rutile tin(IV) oxide (P42/mnm, tetragonal); derived from AMSET without the carriers' screening of phonons (r2SCAN's bands fitted to HSE06's, with spin-orbit coupling), and from the phonons' Boltzmann equation (r2SCAN); peak figure of merit with holes at 900 K for the lattice scaled from 300 K 0.010